Task: estimate the r2SCAN+U result for MnPbF4 (C2/c, no. 15).
Answer: number of electrons in occupied 6s states per Pb atom 1.9, lead 6s band centre (filled states only, valence band top at zero) -5.93 eV, number of electrons in occupied 6p states per Pb atom 0.7, lead 6p band centre (filled states only, valence band top at zero) -4.78 eV, number of electrons in occupied 3d states per Mn atom 5.1 and manganese 3d band centre (filled states only, valence band top at zero) -1.71 eV

Task: estimate the rSCAN result for LiH3NI (P21).
Answer: me* 0.39 m₀

Q: What does r2SCAN shifted to the HSE06 gap give for WTiAgO6 (C2/c, no. 15)?
A: The calculated onset energy in excess of the band gap Eg is 0.06 eV, the direct absorption onset at α = 10 μm⁻¹ is 1.98 eV and the ideal solar conversion efficiency of a 0.5 micron thick PV cell without phonon-assisted absorption is 25.5 %.

Q: What does DFT (r2SCAN) give for Na3MgF6 (R-3)?
A: The magnetic moment is 0.10 Bohr magnetons per atom.